Computed values

compound, symmetry, case, theory, result
triclinic C₁₆H₂₈O₂S₂Si₄, P1̄, -, r2SCAN+rVV10, mean H Bader volume 7.2 Å3; mean Si Bader volume 4.0 Å3; mean C Bader volume 13.7 Å3; mean O Bader volume 17.3 Å3; mean S Bader volume 24.8 Å3
Tl2LaPuSe4, P2/m, -, r2SCAN+rVV10, m_e*[010] 8.6 m_0
monoclinic O₄PaTi, P2/c, -, r²SCAN, splitting between the top valence band and the next same-spin band 0.00 eV
orthorhombic Al₅As₃S₃, Pmm2, "antisite S on the Al sublattice, site 1a at 0 0 0", r2SCAN with HSE06 band edges, 300 K emission peak width (FWHM) for capture of a VBM hole by the -1 charge state 0.28 eV
monoclinic Bi₃InSe₆, P2₁/m, "(010) face, 6.2 Å film", GGA-PBEsol, E_vac − E_CBM 4.40 eV
orthorhombic Fe₃Ni₃Rh₂, Pmmm, -, r2SCAN + SOC, net spin magnetization 1.56 T
CsNaOsO4, I-4, -, GGA-PBEsol, lowest optical phonon frequency at Γ (imaginary shown as negative) 69.67 1/cm
monoclinic Pt₂S₂SeTe₅Zr₂, Cm, -, r2SCAN+D3(BJ), volume 24.9 Å³/atom
Ta5NbMo6, Immm, -, r²SCAN, unscreened Drude plasma energy 7.72 eV; lowest bare plasma energy over all polarisations 7.45 eV; ħω of the lowest plasmon 11.27 eV; plasmonic quality factor −ε_1/ε_2 at 633 nm 0.18; percentage of solar radiation absorbed by an opaque slab 33 %; VLT (10 nm film) 25 %
tetragonal ordered In₀.₇₅Al₀.₂₅P, I4̄2m, carriers: holes, "full matrix elements in PBEsol, on HSE06's bands", μ_p (full-matrix-element calculation) 150 cm² V⁻¹ s⁻¹
SrHfO3, P4/mbm, holes, HSE06 + SOC, thermopower at 600 K for a doping level of 1e+18 cm⁻³ 763 μV/K; thermopower at 600 K for a doping level of 1e+19 cm⁻³ 565 μV/K; thermopower at 600 K for a doping level of 1e+20 cm⁻³ 369 μV/K; thermopower at 600 K for a doping level of 1e+21 cm⁻³ 191 μV/K
monoclinic O₄Sb₂Sr, C2/m, negative charge carriers (e⁻), HSE06 + SOC, thermopower at 600 K for a doping level of 1e+18 cm⁻³ -694 μV/K; thermopower at 600 K for a doping level of 1e+19 cm⁻³ -496 μV/K; thermopower at 600 K for a doping level of 1e+20 cm⁻³ -304 μV/K; thermopower at 600 K for a doping level of 1e+21 cm⁻³ -148 μV/K